Calculated properties

HSE run on MoTiNa2O6 in P-1 finished: formation energy per atom = -2.35 eV per atom
GGA-PBEsol run on HgCdSeTe in P3m1 finished: formation energy per atom = -0.28 eV per atom
r2SCAN+rVV10 run on Li11Si6As5Te22 in C2 finished: formation energy per atom = -0.41 eV per atom
r2SCAN+rVV10 run on ReK3O4 in I-42m finished: formation energy per atom = -1.86 eV per atom
r2SCAN+rVV10 run on CuNH3Cl in I213 finished: formation energy per atom = -0.53 eV per atom
GGA-PBE run on Fe3Mn in P63/mmc finished: formation energy per atom = 0.01 eV per atom
HSE06+D3 run on PdCl2 in C2/m finished: formation energy per atom = -0.64 eV per atom; vs experimental value: PdCl2 (Pnnm): formation enthalpy -189.9 kJ/mol (298 K)
r2SCAN+rVV10 run on Pd3PaSe4 in P42/mmc finished: formation energy per atom = -0.79 eV per atom